formula; symmetry; method; remark; total magnetic moment [μB/formula unit]
orthorhombic V₂Ni₃; Cmcm, #63; PBEsol; other calculations of this phase find no net moment; 1.25